InGa$_{5}$As$_{4}$ in R3m by HSE06+SOC -> undoped Seebeck coefficient (a, 300 K) -2 μV/K, undoped Seebeck coefficient (a, 600 K) -3 μV/K, undoped Seebeck coefficient (c, 300 K) 92 μV/K, undoped Seebeck coefficient (c, 600 K) 130 μV/K, undoped Seebeck coefficient (c, 900 K) 151 μV/K
Ag2S in Cmcm by r2SCAN+SOC -> undoped Seebeck coefficient (900 K) -332 μV/K